Calculated properties

crystal	symmetry	theory	result
orthorhombic BaNiZrS3	Cmcm	r²SCAN	solar absorptivity of the opaque material 64 %; fraction of daylight transmitted by a 10-nm-thick film 40 %; width of the hyperbolic region 0.00 eV; avg. Im ε_inter for λ from 800 to 2500 nm 5.4
Ra2AmIrO6	Fm-3m	r²SCAN	solar absorptivity of the opaque material 55 %; fraction of daylight transmitted by a 10-nm-thick film 94 %; avg. Im ε_inter for λ from 800 to 2500 nm 18
hexagonal SrPtTe	P63/mmc	r2SCAN+rVV10	solar absorptivity of the opaque material 62 %; fraction of daylight transmitted by a 10-nm-thick film 29 %; width of the hyperbolic region 0.00 eV; avg. Im ε_inter for λ from 800 to 2500 nm 8.1
Cr4GaAl	P4/mmm	r²SCAN	solar absorptivity of the opaque material 48 %; fraction of daylight transmitted by a 10-nm-thick film 18 %; width of the hyperbolic region 0.00 eV; avg. Im ε_inter for λ from 800 to 2500 nm 23
tetragonal Mn2Co	I4/mmm	r²SCAN	solar absorptivity of the opaque material 43 %; fraction of daylight transmitted by a 10-nm-thick film 18 %; width of the hyperbolic region 0.00 eV; avg. Im ε_inter for λ from 800 to 2500 nm 40
CeCu6O8Br	Fm-3m	r²SCAN	solar absorptivity of the opaque material 74 %; fraction of daylight transmitted by a 10-nm-thick film 57 %; avg. Im ε_inter for λ from 800 to 2500 nm 4.4
MoIn4	Im-3m	r²SCAN	solar absorptivity of the opaque material 55 %; fraction of daylight transmitted by a 10-nm-thick film 20 %; avg. Im ε_inter for λ from 800 to 2500 nm 12
Mo3Al8	C2/m	r²SCAN	solar absorptivity of the opaque material 52 %; fraction of daylight transmitted by a 10-nm-thick film 19 %; width of the hyperbolic region 0.00 eV; avg. Im ε_inter for λ from 800 to 2500 nm 8.5